Calculated properties

Formula, Symmetry, Method, α_s (opaque sample) [%], Daylight transmittance of a 10 nm film [%], Energy width ΔE of the hyperbolic window [eV], Mean interband ε″ (800–2500 nm)
SnTaV2O8, "Cmmm, No. 65", r²SCAN+U, 82, 84, 0.24, 0.81